When bismuth orthophosphate (space group No. 60) is calculated with r²SCAN, the density is 6.87 g/cm^3 and the cohesive energy is 4.90 eV atom⁻¹. When BiPO4 (P21/m) is measured, the density is 6.323 g/cm³.

We ran r²SCAN on lanthanum erbium oxide (LaErO₃) (space group No. 62) and found that its density is 7.89 g/cm^3 and its energy relative to competing phases is 3 meV/atom.

When lanthanum titanium nitride (LaTiN₂) (space group No. 59) is calculated with r²SCAN, the density is 6.37 g/cm^3, the energy relative to competing phases is 16 meV/atom, the cohesive energy is 6.26 eV atom⁻¹ and the DOS(EF) is 0.39 per eV per atom.

We ran r²SCAN on NaV3O6(SO4)2 (space group R32) and found that its density is 3.14 g/cm^3, its energy relative to competing phases is 42 meV/atom and its cohesive energy is 5.04 eV atom⁻¹.

We ran PBEsol on Ba₄Cl₅F₃ (space group No. 215) and found that its density is 3.950 g/cm^3, its mean NN distance is 2.964 angstrom, its lattice parameter along the a axis is 6.906 angstrom, its mean F–neighbor distance (4 nearest neighbors) is 2.964 angstrom and its mean Cl–neighbor distance (4 nearest neighbors) is 3.007 angstrom.

When scandium nickel carbide (ScNiC) (space group No. 131) is calculated with r²SCAN, the density is 4.93 g/cm^3, the energy relative to competing phases is 37 meV/atom, the cohesive energy is 5.90 eV atom⁻¹ and the DOS(EF) is 0.40 per eV per atom.

We ran r²SCAN on UB₂N₄ (space group No. 21) and found that its density is 8.50 g/cm^3 and its cohesive energy is 6.24 eV atom⁻¹.

When potassium platinum selenide (K₂Pt₃Se₄) (space group No. 69) is calculated with r²SCAN, the density is 6.83 g/cm^3, the energy relative to competing phases is 30 meV/atom and the cohesive energy is 3.98 eV atom⁻¹.

We ran r²SCAN+rVV10 on sodium copper tantalum telluride (Na₂CuTaTe₄) (space group No. 23) and found that its density is 5.49 g/cm^3, its energy relative to competing phases is 110 meV/atom and its cohesive energy is 3.61 eV atom⁻¹.

We ran PBE on SrMnH8 (space group P42/nmc) and found that its density is 2.87 g/cm^3, its energy relative to competing phases is 60 meV/atom and its cohesive energy is 2.50 eV atom⁻¹.

We ran r²SCAN+rVV10 on ErSeI (space group No. 59) and found that its density is 6.06 g/cm^3 and its energy relative to competing phases is -8 meV/atom.

When cobalt(I) fluoride (space group No. 225) is calculated with r²SCAN+U, the density is 5.71 g/cm^3, the energy relative to competing phases is 753 meV/atom and the DOS(EF) is 0.42 per eV per atom.

We ran optB86b-vdW on NbKOBr₄ (space group No. 5) and found that its density is 4.09 g/cm^3.

When magnesium silver antimonide (space group No. 12) is calculated with r²SCAN, the density is 6.19 g/cm^3, the energy relative to competing phases is 93 meV/atom, the cohesive energy is 2.57 eV atom⁻¹ and the DOS(EF) is 0.39 per eV per atom.

When LiMnAs (space group P4/nmm) is calculated with r²SCAN, the density is 4.35 g/cm^3 and the cohesive energy is 3.27 eV atom⁻¹. Measurements on it find a density of 4.02 g/cm³ (LiMnP type, measured density).

We ran r²SCAN+U+rVV10 on manganese scandium oxide (MnScO₃) (space group No. 160) and found that its density is 4.44 g/cm^3. When MnScO3 (P63cm) is measured, the density is 4350 kg/m³.